r2SCAN gives NbCr2B4 (space group Immm) a distance to the convex hull of 14 meV/atom, a cohesive energy of 6.01 eV atom⁻¹, a D(EF) of 0.40 per eV per atom, a bare Sommerfeld coefficient of 6.51 mJ/(mol K²) and a volumetric mass density of 6.33 g/cc.

r2SCAN predicts that MgNbPtCu (space group #216) has a distance to the convex hull of 109 meV/atom, a cohesive energy of 4.81 eV atom⁻¹, a D(EF) of 0.22 per eV per atom, a bare Sommerfeld coefficient of 2.12 mJ/(mol K²), a volumetric mass density of 10.02 g/cc and a ΔHf (incl. SOC) of -0.382 eV atom⁻¹.

r2SCAN predicts that elpasolite Rb2NaAlF6 (space group Fm-3m) has a Cv (T = 50 K) of 50 J/(mol K), a Cv (T = 100 K) of 115 J/(mol K), a Cv (T = 200 K) of 184 J/(mol K), a Cv (T = 298 K) of 213 J/(mol K), a Cv (T = 600 K) of 239 J/(mol K) and a Cv (T = 1000 K) of 246 J/(mol K).

r2SCAN predicts that La₆CoAu₂N (space group #14) has a distance to the convex hull of 78 meV/atom, a cohesive energy of 4.63 eV atom⁻¹, a D(EF) of 0.92 per eV per atom, a bare Sommerfeld coefficient of 21.7 mJ/(mol K²), a volumetric mass density of 7.90 g/cc and a ΔHf (incl. SOC) of -0.655 eV atom⁻¹.

r2SCAN predicts that ZrFe₅P₃ (space group #62) has a distance to the convex hull of 15 meV/atom, a cohesive energy of 4.94 eV atom⁻¹, a D(EF) of 0.41 per eV per atom, a bare Sommerfeld coefficient of 8.73 mJ/(mol K²) and a volumetric mass density of 7.04 g/cc.

r²SCAN+rVV10 predicts that Rb2NaAlAs2 (space group Ibam) has a Cv (T = 50 K) of 61.2 J/(mol K), a Cv (T = 100 K) of 105.6 J/(mol K), a Cv (T = 200 K) of 134.4 J/(mol K), a Cv (T = 298 K) of 142.2 J/(mol K), a Cv (T = 600 K) of 147.6 J/(mol K) and a Cv (T = 1000 K) of 148.8 J/(mol K).

r²SCAN+rVV10 predicts that C8H10MnN12 (space group P-1) has a Cv (T = 50 K) of 74 J/(mol K), a Cv (T = 100 K) of 155 J/(mol K), a Cv (T = 200 K) of 251 J/(mol K), a Cv (T = 298 K) of 332 J/(mol K), a Cv (T = 600 K) of 508 J/(mol K) and a Cv (T = 1000 K) of 620 J/(mol K).

PBEsol+DMFT predicts that Co₃PdNi(0 1 0) surface (space group #63) (11.2 Å thick layer) has a Sommerfeld coefficient of 83.00 mJ/(mol K²).

r2SCAN gives Zn₄As₂P (space group #227) a distance to the convex hull of 97 meV/atom, a cohesive energy of 2.29 eV atom⁻¹, a D(EF) of 0.35 per eV per atom, a bare Sommerfeld coefficient of 5.81 mJ/(mol K²) and a volumetric mass density of 5.28 g/cc.

r2SCAN predicts that NiIr₂Zn (space group #12) has a distance to the convex hull of 37 meV/atom, a cohesive energy of 5.19 eV atom⁻¹, a D(EF) of 0.76 per eV per atom, a bare Sommerfeld coefficient of 7.16 mJ/(mol K²), a volumetric mass density of 15.92 g/cc and a ΔHf (incl. SOC) of -0.107 eV atom⁻¹.

r²SCAN+rVV10 predicts that Zn2Sn2SbP3 (space group C2) has a Cv (T = 50 K) of 57.6 J/(mol K), a Cv (T = 100 K) of 112.0 J/(mol K), a Cv (T = 200 K) of 164.8 J/(mol K), a Cv (T = 298 K) of 182.4 J/(mol K), a Cv (T = 600 K) of 195.2 J/(mol K) and a Cv (T = 1000 K) of 197.6 J/(mol K).

r2SCAN predicts that Sr₆PtAu₃ (space group #14) has a distance to the convex hull of 36 meV/atom, a cohesive energy of 3.36 eV atom⁻¹, a D(EF) of 0.52 per eV per atom, a bare Sommerfeld coefficient of 12.2 mJ/(mol K²), a volumetric mass density of 6.24 g/cc and a ΔHf (incl. SOC) of -0.672 eV atom⁻¹.

r2SCAN predicts that Rh₂ZnAl₈ (space group #12) has a distance to the convex hull of 51 meV/atom, a cohesive energy of 4.20 eV atom⁻¹, a D(EF) of 0.21 per eV per atom, a bare Sommerfeld coefficient of 5.4 mJ/(mol K²) and a volumetric mass density of 4.82 g/cc.

r2SCAN predicts that CaGe₂O₅ (space group #55) has a Cv (T = 50 K) of 11.2 J/(mol K), a Cv (T = 100 K) of 45.6 J/(mol K), a Cv (T = 200 K) of 107.2 J/(mol K), a Cv (T = 298 K) of 143.2 J/(mol K), a Cv (T = 600 K) of 181.6 J/(mol K) and a Cv (T = 1000 K) of 192.8 J/(mol K).

r2SCAN predicts that the NiIn phase has a volume change on formation from the elements of -7.49 %, a heat of formation of -43.0 kJ/mol and an E(compound) − E(competing phases) of -7.0 kJ/mol.

r²SCAN+rVV10 gives Mg₂Al₂Se₅ (space group #164) a phonon entropy Sph(50 K) of 28.8 J/(mol K), a phonon entropy Sph(100 K) of 92.7 J/(mol K), a phonon entropy Sph(200 K) of 203.4 J/(mol K), a phonon entropy Sph(298 K) of 281.7 J/(mol K), a phonon entropy Sph(600 K) of 431.1 J/(mol K) and a phonon entropy Sph(1000 K) of 543.6 J/(mol K).